Simulation summary

[r2SCAN+U] BiMgCo3O8 [R-3m]: isochoric heat capacity (50 K) = 21 J/(mol K), isochoric heat capacity (100 K) = 61 J/(mol K), isochoric heat capacity (200 K) = 161 J/(mol K), isochoric heat capacity (298 K) = 226 J/(mol K), isochoric heat capacity (600 K) = 294 J/(mol K), isochoric heat capacity (1000 K) = 313 J/(mol K)